First-principles data

Task: estimate the r2SCAN+rVV10 result for PbSiGe<sub>2</sub> [C2/m, no. 12].
Answer: volume 25.8 Å³/atom